First-principles data

According to vdW-DF2, ZrTaCr2C4 in P2/m (remark: not the ground state) has a net moment of 3.65 μB/formula unit.
At the r²SCAN level, BiGdO4 in C2/c shows a net moment of 0.00 μB/formula unit.